C7H12O4 in C2 was studied in r2SCAN+rVV10 shifted to the HSE06 gap, where its direct-transition absorption onset at α = 1 × 10⁴ cm⁻¹ equals 5.93 eV, its calculated absorption onset energy minus bandgap equals 0.06 eV, its direct-transition absorption onset at α = 10 × 10⁴ cm⁻¹ equals 7.43 eV, its α at 589 nm (direct transitions only) equals 0.00 per μm and its ideal solar conversion efficiency of a 0.5 micron thick PV cell without phonon-assisted absorption equals 0.0 %.
Within r2SCAN+rVV10 shifted to the HSE06 gap, Cs2CoSe2 in Ibam is found to have a direct-transition absorption onset at α = 1 × 10⁴ cm⁻¹ of 3.27 eV, a calculated absorption onset energy minus bandgap of 0.08 eV, a direct-transition absorption onset at α = 10 × 10⁴ cm⁻¹ of 3.30 eV, an α at 589 nm (direct transitions only) of 0.00 per μm and an ideal solar conversion efficiency of a 0.5 micron thick PV cell without phonon-assisted absorption of 2.4 %.
peretaite (CaSb₄O₄(SO₄)₂(OH)₂·2H₂O) was studied in r2SCAN+rVV10 shifted to the HSE06 gap, where its direct-transition absorption onset at α = 1 × 10⁴ cm⁻¹ equals 5.17 eV, its calculated absorption onset energy minus bandgap equals 0.22 eV, its direct-transition absorption onset at α = 10 × 10⁴ cm⁻¹ equals 5.36 eV, its α at 589 nm (direct transitions only) equals 0.00 per μm and its ideal solar conversion efficiency of a 0.5 micron thick PV cell without phonon-assisted absorption equals 0.0 %.
Within r2SCAN shifted to the HSE06 gap, triclinic CuWO₄ in P-1 is found to have a direct-transition absorption onset at α = 1 × 10⁴ cm⁻¹ of 3.93 eV, a calculated absorption onset energy minus bandgap of 0.03 eV, a direct-transition absorption onset at α = 10 × 10⁴ cm⁻¹ of 4.01 eV, an α at 589 nm (direct transitions only) of 0.00 per μm and an ideal solar conversion efficiency of a 0.5 micron thick PV cell without phonon-assisted absorption of 0.1 %.
Within r2SCAN+rVV10 shifted to the HSE06 gap, triclinic C₂₀H₁₀La₂O₁₈ in P-1 is found to have a direct-transition absorption onset at α = 1 × 10⁴ cm⁻¹ of 3.82 eV, a calculated absorption onset energy minus bandgap of 0.00 eV, a direct-transition absorption onset at α = 10 × 10⁴ cm⁻¹ of 3.88 eV, an α at 589 nm (direct transitions only) of 0.00 per μm and an ideal solar conversion efficiency of a 0.5 micron thick PV cell without phonon-assisted absorption of 0.2 %.
Rb6NpO6 in R-3 was studied in r2SCAN shifted to the HSE06 gap, where its direct-transition absorption onset at α = 1 × 10⁴ cm⁻¹ equals 4.83 eV, its calculated absorption onset energy minus bandgap equals 1.35 eV, its direct-transition absorption onset at α = 10 × 10⁴ cm⁻¹ equals 5.17 eV, its α at 589 nm (direct transitions only) equals 0.00 per μm and its ideal solar conversion efficiency of a 0.5 micron thick PV cell without phonon-assisted absorption equals 0.0 %.
Within r2SCAN+rVV10 shifted to the HSE06 gap, NaPaBr6 in C2/m is found to have a direct-transition absorption onset at α = 1 × 10⁴ cm⁻¹ of 3.68 eV, a calculated absorption onset energy minus bandgap of 0.25 eV, a direct-transition absorption onset at α = 10 × 10⁴ cm⁻¹ of 3.75 eV, an α at 589 nm (direct transitions only) of 0.00 per μm and an ideal solar conversion efficiency of a 0.5 micron thick PV cell without phonon-assisted absorption of 0.9 %.
Within r2SCAN+rVV10 shifted to the HSE06 gap, LiHgOCl in Pmma is found to have a direct-transition absorption onset at α = 1 × 10⁴ cm⁻¹ of 3.99 eV, a calculated absorption onset energy minus bandgap of 0.84 eV, a direct-transition absorption onset at α = 10 × 10⁴ cm⁻¹ of 4.48 eV, an α at 589 nm (direct transitions only) of 0.00 per μm and an ideal solar conversion efficiency of a 0.5 micron thick PV cell without phonon-assisted absorption of 0.5 %.
Within r2SCAN+U shifted to the HSE06 gap, rhombohedral VMoF₆ in R-3 is found to have a direct-transition absorption onset at α = 1 × 10⁴ cm⁻¹ of 2.76 eV, a calculated absorption onset energy minus bandgap of 0.09 eV, a direct-transition absorption onset at α = 10 × 10⁴ cm⁻¹ of 2.82 eV, an α at 589 nm (direct transitions only) of 0.00 per μm and an ideal solar conversion efficiency of a 0.5 micron thick PV cell without phonon-assisted absorption of 5.2 %.
C15H15NO6S in P-1 was studied in r2SCAN+rVV10 shifted to the HSE06 gap, where its direct-transition absorption onset at α = 1 × 10⁴ cm⁻¹ equals 3.46 eV, its calculated absorption onset energy minus bandgap equals 0.05 eV, its direct-transition absorption onset at α = 10 × 10⁴ cm⁻¹ equals 3.52 eV, its α at 589 nm (direct transitions only) equals 0.00 per μm and its ideal solar conversion efficiency of a 0.5 micron thick PV cell without phonon-assisted absorption equals 1.4 %.
Within r2SCAN+U shifted to the HSE06 gap, monoclinic BaCaFeF₇ in P2₁/c is found to have a direct-transition absorption onset at α = 1 × 10⁴ cm⁻¹ of 5.55 eV, a calculated absorption onset energy minus bandgap of 0.30 eV, a direct-transition absorption onset at α = 10 × 10⁴ cm⁻¹ of 6.46 eV, an α at 589 nm (direct transitions only) of 0.00 per μm and an ideal solar conversion efficiency of a 0.5 micron thick PV cell without phonon-assisted absorption of 0.0 %.
monoclinic KScSn₂Br₈ in P2/m was studied in r2SCAN+rVV10 shifted to the HSE06 gap, where its direct-transition absorption onset at α = 1 × 10⁴ cm⁻¹ equals 3.04 eV, its calculated absorption onset energy minus bandgap equals 0.08 eV, its direct-transition absorption onset at α = 10 × 10⁴ cm⁻¹ equals 3.38 eV, its α at 589 nm (direct transitions only) equals 0.00 per μm and its ideal solar conversion efficiency of a 0.5 micron thick PV cell without phonon-assisted absorption equals 3.9 %.
tetragonal ZnAl₂GeN₄ in I-42m was studied in r2SCAN shifted to the HSE06 gap, where its direct-transition absorption onset at α = 1 × 10⁴ cm⁻¹ equals 4.25 eV, its calculated absorption onset energy minus bandgap equals 0.02 eV, its direct-transition absorption onset at α = 10 × 10⁴ cm⁻¹ equals 5.07 eV, its α at 589 nm (direct transitions only) equals 0.00 per μm and its ideal solar conversion efficiency of a 0.5 micron thick PV cell without phonon-assisted absorption equals 0.0 %.
Within r2SCAN+rVV10 shifted to the HSE06 gap, trigonal NaCdPuCl₆ in P-31c is found to have a direct-transition absorption onset at α = 1 × 10⁴ cm⁻¹ of 5.50 eV, a calculated absorption onset energy minus bandgap of 1.82 eV, a direct-transition absorption onset at α = 10 × 10⁴ cm⁻¹ of 6.16 eV, an α at 589 nm (direct transitions only) of 0.00 per μm and an ideal solar conversion efficiency of a 0.5 micron thick PV cell without phonon-assisted absorption of 0.0 %.
Within r2SCAN shifted to the HSE06 gap, GaAl3N4 in Cm is found to have a direct-transition absorption onset at α = 1 × 10⁴ cm⁻¹ of 4.94 eV, a calculated absorption onset energy minus bandgap of 0.05 eV, a direct-transition absorption onset at α = 10 × 10⁴ cm⁻¹ of 5.73 eV, an α at 589 nm (direct transitions only) of 0.00 per μm and an ideal solar conversion efficiency of a 0.5 micron thick PV cell without phonon-assisted absorption of 0.0 %.
rhombohedral Ra₃Ta₂O₈ in R-3m was studied in r2SCAN shifted to the HSE06 gap, where its direct-transition absorption onset at α = 1 × 10⁴ cm⁻¹ equals 6.00 eV, its calculated absorption onset energy minus bandgap equals 0.30 eV, its direct-transition absorption onset at α = 10 × 10⁴ cm⁻¹ equals 6.83 eV, its α at 589 nm (direct transitions only) equals 0.00 per μm and its ideal solar conversion efficiency of a 0.5 micron thick PV cell without phonon-assisted absorption equals 0.0 %.